Computed values

When YRbTe2 [R-3m, No. 166] is calculated with DFT (PBE), the unit cell volume (hexagonal axes) is 455.5 Å³ and the number of formula units Z is 3.
We ran r2SCAN meta-GGA on Mg2TeO5 [C2/c] and found that its unit cell volume (Z = 4) is 354.6 Å³.
We ran PET-MAD-S 1.6 (machine-learned potential) on SiSn [P3m1] and found that its unit cell volume is 163.9 Å³, its number of formula units Z is 3 and its volume per atom is 27.31 Å³.
We ran r2SCAN meta-GGA on Sn3InMg2 [Cmmm, No. 65] and found that its unit cell volume is 295.7 Å³ and its number of atoms in the cell is 12.
We ran DFT (PBE) on LiMn3FeF10 [C2] and found that its unit cell volume (30 atoms) is 375.0 Å³.
We ran r2SCAN meta-GGA on delafossite CuInO2 [R-3m] and found that its unit cell volume (hexagonal axes, 12 atoms) is 165.1 Å³ and its volume per atom is 13.76 Å³.
When SnZrSr2O6 [P4/mmm, No. 123] is calculated with rigid-ion Morse (force field), the unit cell volume is 139.3 Å³, the number of formula units Z is 1 and the volume per atom is 13.93 Å³.
When MnPbTeO6 [P312, No. 149] is calculated with r2SCAN+U, the unit cell volume (Z = 1) is 122.8 Å³.
We ran PET-OMat-S (machine-learned potential) on Sn4PbTe5 [I4/m, No. 87] and found that its unit cell volume (Z = 2) is 668.3 Å³.
When ordered CdS0.25Te0.75 [Amm2, No. 38] is calculated with DFT (PBEsol), the unit cell volume is 505.7 Å³ and the number of atoms in the cell is 16.
When Cd2SrAs2 [P-3m1, No. 164] is calculated with DFT (PBE), the unit cell volume (Z = 1) is 132.2 Å³ and the volume per atom is 26.43 Å³.
When PdSrBaSi [R3m, No. 160] is calculated with r2SCAN+rVV10, the unit cell volume (hexagonal axes) is 418.0 Å³ and the number of formula units Z is 3.
When BiNaS2 [I41/amd, No. 141] is calculated with r2SCAN meta-GGA, the unit cell volume (16 atoms) is 385.7 Å³ and the volume per atom is 24.10 Å³.
We ran r2SCAN meta-GGA on CuRh6Mg4As6 [Im-3m, No. 229] and found that its unit cell volume (Z = 2) is 538.6 Å³ and its volume per atom is 15.84 Å³.
When Sc6BaSb4 [I4/mmm, No. 139] is calculated with DFT (PBE), the unit cell volume (Z = 2) is 590.0 Å³ and the volume per atom is 26.82 Å³.
We ran DFT (PBE) on ordered Hf0.5Ti0.5Si2 [Amm2, No. 38] and found that its unit cell volume is 184.6 Å³ and its number of atoms in the cell is 12.
We ran PET-OMAD-S (machine-learned potential) on AlNb3C2 [P63/mmc, No. 194] and found that its unit cell volume is 159.3 Å³ and its number of formula units Z is 2.
When In6La5Ca [Cmmm, No. 65] is calculated with r2SCAN meta-GGA, the unit cell volume is 734.4 Å³ and the number of atoms in the cell is 24.
We ran MACE-MPA-0+D3(BJ) (machine-learned potential) on ZnSe [R3m, No. 160] and found that its unit cell volume (hexagonal axes) is 549.1 Å³ and its number of atoms in the cell is 24.
When CoV2O5H [Cc, No. 9] is calculated with r2SCAN meta-GGA, the unit cell volume (Z = 4) is 338.8 Å³.
When AlInBAs3 [Cm, No. 8] is calculated with DFT (PBEsol), the unit cell volume (12 atoms) is 250.7 Å³.
We ran DFT (PBE) on CsI [Fm-3m, No. 225] and found that its unit cell volume (Z = 4) is 486.4 Å³ and its volume per atom is 60.80 Å³.
We ran r2SCANh on Ta24GaY7N48 [Cm, No. 8] and found that its unit cell volume is 1811 Å³, its number of atoms in the cell is 160 and its volume per atom is 11.32 Å³.
When Zr3Te2Se [R32] is calculated with M06-SX, the unit cell volume (hexagonal axes) is 406.5 Å³, the number of formula units Z is 3 and the volume per atom is 22.59 Å³.
We ran DFT-LDA on CdZnMg2Cl8 [P-1, No. 2] and found that its unit cell volume is 256.0 Å³ and its number of formula units Z is 1.
When AlCdCsP2 [C2/m, No. 12] is calculated with DFT (PBEsol), the unit cell volume is 551.5 Å³ and the number of atoms in the cell is 20.
When normal spinel Al2MgO4 is calculated with r2SCAN meta-GGA, the unit cell volume (56 atoms) is 528.6 Å³.
We ran PET-OMAD-S+D3(BJ) (machine-learned potential) on ZrMg6O8 [Fm-3m, No. 225] and found that its unit cell volume (60 atoms) is 615.3 Å³.
When Ga2Ag2Ca [P4/nmm, No. 129] is calculated with DFT (PBEsol), the unit cell volume (10 atoms) is 200.5 Å³.
We ran r2SCAN+rVV10 on Li2SnI6 [P-31m] and found that its unit cell volume is 311.2 Å³ and its number of atoms in the cell is 9.
When NiCuPt [P3m1, No. 156] is calculated with EAM (force field), the unit cell volume (Z = 2) is 76.14 Å³.
When CdZnBe2Se4 [Pc, No. 7] is calculated with MACE-MPA-0 (machine-learned potential), the unit cell volume is 347.4 Å³ and the number of formula units Z is 2.